DFT results

According to r2SCAN+DMFT at 600 K with a fixed double counting, ZrV3C (space group Pnma) has a magnetic-ion character at the poorer band edge in DMFT, set to 0 if gapless or if a wide band determines the gap of 0.00 %.
According to r2SCAN+DMFT at 600 K with a fixed double counting, Ta6Co6Si (space group P6_3/mmc, No. 194) has a magnetic-ion character at the poorer band edge in DMFT, set to 0 if gapless or if a wide band determines the gap of 0.00 %.
At the PBEsol+DMFT at 600 K level, MgPd8Sn2 (space group Immm, No. 71) (double counting: following, bands: pbesol, kelvin: 600) shows a magnetic-ion character at the poorer band edge in DMFT, set to 0 if gapless or if a wide band determines the gap of 0.00 %.
At the PBEsol+DMFT at 600 K with a fixed double counting level, Sc2Ni12P7 (space group P-6, No. 174) shows a magnetic-ion character at the poorer band edge in DMFT, set to 0 if gapless or if a wide band determines the gap of 0.00 %.